DFT results

r2SCAN+rVV10 predicts that Be2B3P7O24 (space group P2) has a total magnetic moment per formula unit of 0.00 μB. optB86b-vdW gives Ga3Co7 (space group C2/m, #12) a total magnetic moment per formula unit of 7.29 μB. r2SCAN gives PdNb11 (space group P4/mmm, #123) a total magnetic moment per formula unit of 0.00 μB. r2SCAN predicts that PtSr2As2 (space group C2/m, #12) has a total magnetic moment per formula unit of 0.00 μB. r2SCAN+rVV10 gives CuInI2 (space group I4/mcm) a total magnetic moment per formula unit of 0.00 μB. PBE0 predicts that Mg2GeO4 (space group Fd-3m, #227) has a total magnetic moment per formula unit of 0.00 μB. rVV10 predicts that Cr2SiO4 (space group Fddd) (remark: in its own antiferromagnetic order) has a total magnetic moment per formula unit of 0.00 μB. r2SCAN+rVV10 gives MnI2 (space group P-3m1, #164) a total magnetic moment per formula unit of 0.00 μB. r2SCAN+rVV10 predicts that inverse perovskite InLu3N has a total magnetic moment per formula unit of 0.00 μB. r2SCAN+rVV10 gives Ba8K4SbAs3O4 (space group Pmm2, #25) a total magnetic moment per formula unit of 0.00 μB. r2SCAN+rVV10 gives Bi2Sc2BaO (space group P4/mmm, #123) a total magnetic moment per formula unit of 0.00 μB. revTPSS predicts that FeSrBa2O6 (space group Fm-3m, #225) has a total magnetic moment per formula unit of 4.0 μB. r2SCANh gives Sc2ZnO4 (space group C2/m, #12) a total magnetic moment per formula unit of 0.00 μB. r2SCAN+rVV10 predicts that AlIn2PtPd4 (space group Pbam, #55) has a total magnetic moment per formula unit of 0.00 μB. PBE+U predicts that Al3CrO6 (space group R3, #146) (remark: other calculations of this phase find no net moment) has a total magnetic moment per formula unit of 3.0 μB. HSE06 predicts that Al2BeZn5Cu2Se4S6 (space group C2, #5) has a total magnetic moment per formula unit of 0.00 μB.